Calculated properties

Sr2Th4H13 (P4mm) was studied in r2SCAN, where its net magnetization equals 0.00 Bohr magnetons per atom.
Within r2SCAN, LiVMoO6 (Cm, No. 8) is found to have a VB1–VB2 splitting of 0.25 eV.
Fm-3m Li3Sb(100) on Pnma Ca2Ge(100), fit 2 was studied in r2SCAN+rVV10 with HSE06 band edges, where its barrier height for holes going from the film to the substrate equals -0.698 eV and its barrier height for electrons going from the substrate to the film equals -0.364 eV.
KAgOsBr6 (P312, No. 149) was studied in r2SCAN+rVV10 shifted to the HSE06 gap, where its zero-frequency electronic refractive index equals 2.38, its optical dielectric constant equals 5.64, its refractive index n (λ = 589 nm) equals 1.56, its optical birefringence (λ → ∞) equals 0.468, its refractive-index anisotropy at 589 nm equals 0.859 and its absorption threshold for vertical transitions at α = 1 μm⁻¹ equals 1.30 eV.
Within r2SCAN, Ni9IrGa2 (P4/mmm, No. 123) is found to have a lightness in the CIE L*a*b* color space of 86, a colour parameter a* of 0.00, a b* value of 3 and a chroma in the CIE L*a*b* colour space of 3.
Within rev-vdW-DF2, Ba3SrCu4Sb4 (C2/m, No. 12) (remark: doubtful: it includes the strain energy of another functional's geometry) is found to have an E_f of -0.69 eV per atom.
Co2PdPt (P4/nmm, No. 129) was studied in r2SCAN, where its E_f equals -0.07 eV per atom.
Within r2SCAN, the 119Sn Mössbauer spectrum of ScPd5Sn (P4/mmm) is found to have a tin isomer shift referenced to SnO2 or CaSnO3 of 1.66 mm/s, a ΔE_Q(Sn) of 0.43 mm/s, a principal component of the electric field gradient at the tin site of -5.25 ×10²¹ V/m² and an EFG asymmetry parameter η at the Sn site of 0.00.
MnAu (P4/mmm, No. 123) was studied in r2SCAN, where its lightness in the CIE L*a*b* color space equals 74, its colour parameter a* equals 1, its b* value equals 4 and its chroma in the CIE L*a*b* colour space equals 4.
Within r2SCAN, Na2Te5 (C2/m, No. 12) is found to have an E_f of -0.47 eV per atom.
Mg2Zn3Se4Te (Imm2, No. 44) was studied in PBEsol, where its mean atomic volume equals 25.0 Å³/atom.
Within r2SCAN+rVV10 with HSE06 band edges, I replacing Te (I_Te) in BaPdTe (I4_1md, No. 109) (in the growth that favours it most) is found to have a formation energy at the VBM for charge state +1 of 0.53 eV and a formation energy at the VBM for charge state 0 of 1.59 eV.
Within r2SCAN, Na4ZnU3N8 (R-3m) is found to have an energy above the convex hull of 30 meV/atom, a crystal binding energy relative to isolated atoms of 4.74 eV per atom, a crystallographic density D_x of 7.26 g/cm³ and a formation energy with SOC of -0.999 eV per atom.
Ti5In4Ga (P4/mmm, No. 123) (-1.5% uniaxial strain along [110]) was studied in LDA, where its mean density of states in a window of roughly ±0.2 eV centred on E_F equals 0.862 states/eV per atom.
La7TcBr12 (R-3) was studied in r2SCAN+rVV10, where its net magnetization equals 0.00 Bohr magnetons per atom.
Within HSE06 + spin-orbit coupling, n-type carriers in Cs3TiF7 (P4/mbm, No. 127) (remark: The electrons are so heavy that they may hop rather than move in bands, which the calculation assumes) is found to have a peak relaxation-time-normalized power factor at 300 K of 1.1 ×10¹⁰ W/(m K² s), a peak relaxation-time-normalized power factor at 600 K of 0.63 ×10¹⁰ W/(m K² s) and a peak relaxation-time-normalized power factor at 900 K of 0.43 ×10¹⁰ W/(m K² s).